formula  symmetry  system  functional  result
orthorhombic TiMnFe  Imma, orthorhombic  -  r2SCAN  hyperbolic bandwidth 0.00 eV; mean imaginary dielectric constant ε₂ due to interband transitions at wavelengths of 800 to 2500 nm 41
(100) monoclinic Sc5Fe surface  C2/m, monoclinic  15.3 Å film  PBEsol+DMFT  largest long-lived d-shell local moment in the paramagnetic state 0.249 Bohr magnetons; largest instantaneous d-shell magnetic moment 1.720 Bohr magnetons; effective mass enhancement 1.058